According to r²SCAN+rVV10, the (010) facet of C2H4LiO5P (space group #14) (H termination above Li, from the bulk band edges) has a surface electron affinity of 1.5 eV.
According to r2SCAN, ZrHfAlC (space group #164) (using the ZrNbAlC cell parameters) has a ρ(300 K) of 17 μΩ-cm.
According to r2SCAN, CaY2HfAs4 (space group #10) has a mean net atomic charge of Ca from Bader analysis of 1.39 e, a mean net atomic charge of Y from Bader analysis of 1.81 e, a mean net atomic charge of Hf from Bader analysis of 1.89 e and a mean net atomic charge of As from Bader analysis of -1.73 e.
At the r²SCAN shifted to the HSE06 gap level, BiNiIO6 (space group #163) shows a static refractive index n(0) of 2.17, a high-frequency dielectric constant of 4.72, a RI at 589 nm of 2.26, a double refraction at long wavelengths of 0.037, a birefringence value (Δn) at λ = 589 nm of 0.047 and a reciprocal dispersive power of 16.
According to r²SCAN+rVV10, Tl2CdPuSe4 (space group P2/m) has a hole mass 20° off the ab-plane normal of 0.34 m_0, a hole effective mass along the b axis of 0.66 m_0 and a hole effective mass mh* at 20° from [100] of 3.4 m_0.
At the r²SCAN+rVV10 level, La3SbS2 (space group #71) shows a main component Vzz of the EFG tensor at Sb of 1.31 ×10²¹ V/m², an EFG asymmetry parameter η at the Sb site of 0.28, a magnitude of e²qQ/h at the Sb site of 17.2 MHz, a highest Sb NQR frequency of 5.07 MHz, a main component Vzz of the EFG tensor at S of 1.08 ×10²¹ V/m² and an EFG asymmetry parameter η at the S site of 0.51.
At the r²SCAN+rVV10 with HSE06 band edges level, R3m Sb2TeSe2(0001) on R-3c Ga2O3(0001) shows a ΔEv (Sb2TeSe2 relative to Ga2O3) of 1.91 eV and a ΔEc (Sb2TeSe2 relative to Ga2O3) of -2.22 eV.
At the r²SCAN+U level, BaMgNiF7 (space group #14) shows a magnitude of e²qQ/h at the Mg site of 3.67 MHz, a highest Mg NQR frequency of 1.02 MHz, a main component Vzz of the EFG tensor at Ni of 13.8 ×10²¹ V/m², an EFG asymmetry parameter η at the Ni site of 0.29, a magnitude of e²qQ/h at the Ni site of 54.2 MHz and a highest Ni NQR frequency of 27.5 MHz.
According to r²SCAN+rVV10, P63/mmc Zr(0001) on I-42d CuAlSe2(101) has a shortest nearest-neighbour distance across the interface of 2.65 Å and an interface dipole potential step ΔV of 0.28 eV.
At the r²SCAN+rVV10 level, Rb2PbZnF6 (space group #225) (pressure: 5 GPa) shows a V/N of 16 Å³/atom.
According to HSE12s, Ag4Ni4Bi (space group #139) (using the Ag4Cd4Bi cell parameters) has a calculated E_gap of 0.0 eV.
At the rigid-ion Morse (force field) level, MgZn2O3 (space group #119) (biaxial ε∥ = -1%, (001) plane) shows a V/N of 12 Å³/atom.
According to r2SCAN, Zr2Pd5Pt (space group #55) has a volume-normalised absorption cross-section of a small spherical particle in water over 400–700 nm of 6.9 μm²/μm³ and a volume-normalised absorption cross-section of a small spherical particle in water over 700–1350 nm of 1.5 μm²/μm³.
At the r2SCAN level, Y6Ta5C11 (space group #166) shows an enthalpy of formation of -0.6 eV/atom.
At the r²SCAN + spin-orbit coupling level, mobile electrons in C3H9Li2NO7S (space group #2) (remark: The electrons are so heavy that they may hop rather than move in bands, which the calculation assumes) shows a thermopower at 300 K for a doping level of 1e+18 cm⁻³ of -708 uV/K, a thermopower at 300 K for a doping level of 1e+19 cm⁻³ of -510 uV/K, a thermopower at 300 K for a doping level of 1e+20 cm⁻³ of -310 uV/K and a thermopower at 300 K for a doping level of 1e+21 cm⁻³ of -101 uV/K.
According to r²SCAN+rVV10, FrCeCdTe3 (space group Cmcm) has a DOS-weighted average of E − E_VBM over occupied Te 5s states of -10.82 eV, a Te 5p PDOS per atom integrated over occupied states of 4.8 and a DOS-weighted average of E − E_VBM over occupied Te 5p states of -2.14 eV.